{"formula": "Sc2MgRh4Zn", "sg": "R-3m", "xc": "r2SCAN meta-GGA", "absorption of a small sphere in water (400 to 700 nm) [μm²/μm³]": 20, "absorption of a small sphere in water (700 to 1350 nm) [μm²/μm³]": 6.0}
{"formula": "BaMgRh", "sg": "P4/nmm", "xc": "r2SCAN meta-GGA", "absorption of a small sphere in water (400 to 700 nm) [μm²/μm³]": 19, "absorption of a small sphere in water (700 to 1350 nm) [μm²/μm³]": 6.7}
{"formula": "Hf4InAsN2", "sg": "P-6m2", "xc": "r2SCAN meta-GGA", "absorption of a small sphere in water (400 to 700 nm) [μm²/μm³]": 14, "absorption of a small sphere in water (700 to 1350 nm) [μm²/μm³]": 5.1}
{"formula": "LaZn3Ga2", "sg": "C2/m", "xc": "r2SCAN meta-GGA", "absorption of a small sphere in water (400 to 700 nm) [μm²/μm³]": 11, "absorption of a small sphere in water (700 to 1350 nm) [μm²/μm³]": 3.8}
{"formula": "LaNi4Cu", "sg": "P-6m2", "xc": "r2SCAN meta-GGA", "absorption of a small sphere in water (400 to 700 nm) [μm²/μm³]": 17, "absorption of a small sphere in water (700 to 1350 nm) [μm²/μm³]": 3.7}
{"formula": "TiSiS", "sg": "P4/nmm", "xc": "r2SCAN meta-GGA", "absorption of a small sphere in water (400 to 700 nm) [μm²/μm³]": 9.4, "absorption of a small sphere in water (700 to 1350 nm) [μm²/μm³]": 3.0}
{"formula": "La3Zn3Al8", "sg": "Immm", "xc": "r2SCAN meta-GGA", "absorption of a small sphere in water (400 to 700 nm) [μm²/μm³]": 11, "absorption of a small sphere in water (700 to 1350 nm) [μm²/μm³]": 3.8}
{"formula": "Ba3Cu4Al4", "sg": "I-43m", "xc": "r2SCAN meta-GGA", "absorption of a small sphere in water (400 to 700 nm) [μm²/μm³]": 21, "absorption of a small sphere in water (700 to 1350 nm) [μm²/μm³]": 5.7}
{"formula": "SrPd2Zn9", "sg": "I41/amd", "xc": "r2SCAN meta-GGA", "absorption of a small sphere in water (400 to 700 nm) [μm²/μm³]": 18, "absorption of a small sphere in water (700 to 1350 nm) [μm²/μm³]": 3.3}
{"formula": "Ca2RhAl", "sg": "R3m", "xc": "r2SCAN+rVV10", "absorption of a small sphere in water (400 to 700 nm) [μm²/μm³]": 31, "absorption of a small sphere in water (700 to 1350 nm) [μm²/μm³]": 12}
{"formula": "Au4Zn5", "sg": "C2/m", "xc": "r2SCAN meta-GGA", "absorption of a small sphere in water (400 to 700 nm) [μm²/μm³]": 15, "absorption of a small sphere in water (700 to 1350 nm) [μm²/μm³]": 2.3}
{"formula": "Mg2ZnAl9", "sg": "P4/mmm", "xc": "r2SCAN meta-GGA", "absorption of a small sphere in water (400 to 700 nm) [μm²/μm³]": 3.3, "absorption of a small sphere in water (700 to 1350 nm) [μm²/μm³]": 1.4}
{"formula": "Ba3Pd3Ga8", "sg": "Immm", "xc": "r2SCAN meta-GGA", "absorption of a small sphere in water (400 to 700 nm) [μm²/μm³]": 17, "absorption of a small sphere in water (700 to 1350 nm) [μm²/μm³]": 5.2}
{"formula": "Ca3Pd4As4", "sg": "Pmmm", "xc": "r2SCAN meta-GGA", "absorption of a small sphere in water (400 to 700 nm) [μm²/μm³]": 19, "absorption of a small sphere in water (700 to 1350 nm) [μm²/μm³]": 9.5}
{"formula": "Ni5PdSbTe2", "sg": "I4mm", "xc": "r2SCAN meta-GGA", "absorption of a small sphere in water (400 to 700 nm) [μm²/μm³]": 25, "absorption of a small sphere in water (700 to 1350 nm) [μm²/μm³]": 5.3}
{"formula": "Ti3Rh2Zn", "sg": "P-3m1", "xc": "r2SCAN meta-GGA", "absorption of a small sphere in water (400 to 700 nm) [μm²/μm³]": 15, "absorption of a small sphere in water (700 to 1350 nm) [μm²/μm³]": 4.7}
{"formula": "Zr3RhIr2Ga3", "sg": "P-62m", "xc": "r2SCAN meta-GGA", "absorption of a small sphere in water (400 to 700 nm) [μm²/μm³]": 9.6, "absorption of a small sphere in water (700 to 1350 nm) [μm²/μm³]": 6.3}
{"formula": "Ni5Ir3", "sg": "P4/mmm", "xc": "r2SCAN meta-GGA", "absorption of a small sphere in water (400 to 700 nm) [μm²/μm³]": 9.6, "absorption of a small sphere in water (700 to 1350 nm) [μm²/μm³]": 2.2}
{"formula": "Ti3Nb3Sb2", "sg": "R32", "xc": "r2SCAN meta-GGA", "absorption of a small sphere in water (400 to 700 nm) [μm²/μm³]": 13, "absorption of a small sphere in water (700 to 1350 nm) [μm²/μm³]": 4.4}
{"formula": "EuZn5", "sg": "P6/mmm", "xc": "r2SCAN meta-GGA", "absorption of a small sphere in water (400 to 700 nm) [μm²/μm³]": 12, "absorption of a small sphere in water (700 to 1350 nm) [μm²/μm³]": 6.0}
{"formula": "Ca2YSnO", "sg": "P4/mmm", "xc": "r2SCAN meta-GGA", "absorption of a small sphere in water (400 to 700 nm) [μm²/μm³]": 13, "absorption of a small sphere in water (700 to 1350 nm) [μm²/μm³]": 12}